DFT results

| formula | symmetry | functional | unscreened plasma energy of free electrons [eV] | lowest plasmon [eV] | sunlight absorbed by an opaque piece [%] | daylight through a 10 nm film [%] | mean interband ε2 from 800 to 2500 nm |
|---|---|---|---|---|---|---|---|
| cubic Sc₃CSb | Pm-3m | DFT-r2SCAN | 4.10 | 15.64 | 54 | 45 | 18 |